Calculated properties

Calculations on MgIr6P4 (space group P-6m2) with r²SCAN yield an E above hull of 113 meV per atom, a cohesive energy per atom of 5.75 eV atom⁻¹, a total density of states (TDOS) at EF of 0.43 per eV per atom, a band-structure Sommerfeld coefficient γ_band of 11.2 mJ/(mol K²), a D_calc of 13.93 g/cm^3 and a formation energy with SOC of -0.443 eV atom⁻¹.
Calculations on Pd3Pt3Au2 (space group C2/m) with r²SCAN yield an E above hull of 57 meV per atom, a cohesive energy per atom of 4.54 eV atom⁻¹, a total density of states (TDOS) at EF of 1.29 per eV per atom, a band-structure Sommerfeld coefficient γ_band of 24.40 mJ/(mol K²), a D_calc of 17.19 g/cm^3 and a formation energy with SOC of -0.026 eV atom⁻¹.
With r²SCAN, we obtain for ScCo4Al8 (space group I4/mmm) an E above hull of 57 meV per atom, a cohesive energy per atom of 4.43 eV atom⁻¹, a total density of states (TDOS) at EF of 0.54 per eV per atom, a band-structure Sommerfeld coefficient γ_band of 16.5 mJ/(mol K²) and a D_calc of 4.64 g/cm^3.
With r²SCAN, we obtain for MoRu6Al5 (space group Immm) an E above hull of 0.0 meV per atom, a cohesive energy per atom of 5.78 eV atom⁻¹, a total density of states (TDOS) at EF of 0.38 per eV per atom, a band-structure Sommerfeld coefficient γ_band of 10.9 mJ/(mol K²) and a D_calc of 8.57 g/cm^3.
Calculations on V2RuPt2 (space group C2/m) with r²SCAN yield an E above hull of 95 meV per atom, a cohesive energy per atom of 5.85 eV atom⁻¹, a total density of states (TDOS) at EF of 0.71 per eV per atom, a band-structure Sommerfeld coefficient γ_band of 8.40 mJ/(mol K²), a D_calc of 13.91 g/cm^3 and a formation energy with SOC of -0.446 eV atom⁻¹.
With r²SCAN, we obtain for ScMg3Au2 (space group Pmc21) an E above hull of 8 meV per atom, a cohesive energy per atom of 3.25 eV atom⁻¹, a total density of states (TDOS) at EF of 0.51 per eV per atom, a band-structure Sommerfeld coefficient γ_band of 7.26 mJ/(mol K²), a D_calc of 7.16 g/cm^3 and a formation energy with SOC of -0.605 eV atom⁻¹.
With r²SCAN+rVV10, we obtain for Ni3PdSe8 (space group C2/m) an E above hull of 38 meV per atom, a cohesive energy per atom of 3.70 eV atom⁻¹, a total density of states (TDOS) at EF of 0.32 per eV per atom, a band-structure Sommerfeld coefficient γ_band of 9.0 mJ/(mol K²) and a D_calc of 6.35 g/cm^3.
Calculations on LaRhAl3 (space group I4mm) with r²SCAN yield an E above hull of 73 meV per atom, a cohesive energy per atom of 4.76 eV atom⁻¹, a total density of states (TDOS) at EF of 0.60 per eV per atom, a band-structure Sommerfeld coefficient γ_band of 7.05 mJ/(mol K²) and a D_calc of 5.32 g/cm^3.
Calculations on Ba6MgZn5 (space group Cmmm) with r²SCAN yield an E above hull of 42 meV per atom, a cohesive energy per atom of 1.91 eV atom⁻¹, a total density of states (TDOS) at EF of 0.74 per eV per atom, a band-structure Sommerfeld coefficient γ_band of 20.9 mJ/(mol K²) and a D_calc of 4.63 g/cm^3.
With r²SCAN, we obtain for PuOsGeH2 (space group Cmcm) an E above hull of 4 meV per atom, a cohesive energy per atom of 4.44 eV atom⁻¹, a total density of states (TDOS) at EF of 0.27 per eV per atom, a band-structure Sommerfeld coefficient γ_band of 3.20 mJ/(mol K²), a D_calc of 13.63 g/cm^3 and a formation energy with SOC of -0.447 eV atom⁻¹.
With r²SCAN, we obtain for Cu2ZnSi (space group R3m) an E above hull of 118 meV per atom, a cohesive energy per atom of 3.45 eV atom⁻¹, a total density of states (TDOS) at EF of 0.23 per eV per atom, a band-structure Sommerfeld coefficient γ_band of 2.16 mJ/(mol K²) and a D_calc of 7.35 g/cm^3.
With r²SCAN, we obtain for YScPdPt (space group F-43m) an E above hull of 60 meV per atom, a cohesive energy per atom of 5.56 eV atom⁻¹, a total density of states (TDOS) at EF of 0.57 per eV per atom, a band-structure Sommerfeld coefficient γ_band of 5.40 mJ/(mol K²), a D_calc of 9.25 g/cm^3 and a formation energy with SOC of -1.067 eV atom⁻¹.
Calculations on Nd2Cu2Cd (space group P4/mbm) with r²SCAN yield an E above hull of 12 meV per atom, a total density of states (TDOS) at EF of 0.87 per eV per atom, a band-structure Sommerfeld coefficient γ_band of 10.25 mJ/(mol K²) and a D_calc of 7.71 g/cm^3.
With r²SCAN, we obtain for Ti3NiPt2Ga2Al (space group Amm2) an E above hull of 0.0 meV per atom, a cohesive energy per atom of 5.20 eV atom⁻¹, a total density of states (TDOS) at EF of 0.23 per eV per atom, a band-structure Sommerfeld coefficient γ_band of 4.77 mJ/(mol K²), a D_calc of 9.39 g/cm^3 and a formation energy with SOC of -0.825 eV atom⁻¹.
With r²SCAN, we obtain for Y2Pd2Pt4P (space group I4/mmm) an E above hull of 69 meV per atom, a cohesive energy per atom of 5.71 eV atom⁻¹, a total density of states (TDOS) at EF of 0.43 per eV per atom, a band-structure Sommerfeld coefficient γ_band of 9.18 mJ/(mol K²), a D_calc of 12.58 g/cm^3 and a formation energy with SOC of -0.951 eV atom⁻¹.
Calculations on FeTa2Se6 (space group C2/m) with r²SCAN+rVV10 yield an E above hull of 30 meV per atom, a cohesive energy per atom of 4.92 eV atom⁻¹, a total density of states (TDOS) at EF of 0.17 per eV per atom, a band-structure Sommerfeld coefficient γ_band of 3.60 mJ/(mol K²), a D_calc of 7.47 g/cm^3 and a formation energy with SOC of -0.711 eV atom⁻¹.
With r²SCAN, we obtain for ZrTi2H4 (space group Fd-3m) an E above hull of 0.0 meV per atom, a cohesive energy per atom of 4.02 eV atom⁻¹, a total density of states (TDOS) at EF of 0.05 per eV per atom, a band-structure Sommerfeld coefficient γ_band of 0.84 mJ/(mol K²) and a D_calc of 4.73 g/cm^3.
With r²SCAN, we obtain for Li2US3 (space group C2/m) an E above hull of 0.0 meV per atom, a cohesive energy per atom of 4.61 eV atom⁻¹, a total density of states (TDOS) at EF of 0.17 per eV per atom, a band-structure Sommerfeld coefficient γ_band of 2.34 mJ/(mol K²), a D_calc of 4.79 g/cm^3 and a formation energy with SOC of -1.700 eV atom⁻¹.
With r²SCAN, we obtain for PtAuIn (space group Pmc21) an E above hull of 62 meV per atom, a cohesive energy per atom of 4.19 eV atom⁻¹, a total density of states (TDOS) at EF of 0.29 per eV per atom, a band-structure Sommerfeld coefficient γ_band of 2.07 mJ/(mol K²), a D_calc of 13.41 g/cm^3 and a formation energy with SOC of -0.337 eV atom⁻¹.
With r²SCAN, we obtain for BaYPt10 (space group Pmmm) an E above hull of 2 meV per atom, a cohesive energy per atom of 5.90 eV atom⁻¹, a total density of states (TDOS) at EF of 0.65 per eV per atom, a band-structure Sommerfeld coefficient γ_band of 18.4 mJ/(mol K²), a D_calc of 16.1 g/cm^3 and a formation energy with SOC of -0.624 eV atom⁻¹.
Calculations on V2Ni5Pt2 (space group P-1) with r²SCAN yield an E above hull of 93 meV per atom, a cohesive energy per atom of 5.13 eV atom⁻¹, a total density of states (TDOS) at EF of 0.89 per eV per atom, a band-structure Sommerfeld coefficient γ_band of 18.90 mJ/(mol K²), a D_calc of 12 g/cm^3 and a formation energy with SOC of -0.247 eV atom⁻¹.
Calculations on Sc3CoSn (space group P63/mmc) with r²SCAN yield an E above hull of 103 meV per atom, a cohesive energy per atom of 4.43 eV atom⁻¹, a total density of states (TDOS) at EF of 0.27 per eV per atom, a band-structure Sommerfeld coefficient γ_band of 3.20 mJ/(mol K²), a D_calc of 4.97 g/cm^3 and a formation energy with SOC of -0.418 eV atom⁻¹.
With r²SCAN, we obtain for TiRh4Zn3 (space group I4/mmm) an E above hull of 0.0 meV per atom, a cohesive energy per atom of 4.53 eV atom⁻¹, a total density of states (TDOS) at EF of 0.45 per eV per atom, a band-structure Sommerfeld coefficient γ_band of 8.56 mJ/(mol K²) and a D_calc of 10.06 g/cm^3.
Calculations on MgNiRh2 (space group I-4m2) with r²SCAN yield an E above hull of 105 meV per atom, a cohesive energy per atom of 4.46 eV atom⁻¹, a total density of states (TDOS) at EF of 0.91 per eV per atom, a band-structure Sommerfeld coefficient γ_band of 8.56 mJ/(mol K²) and a D_calc of 8.95 g/cm^3.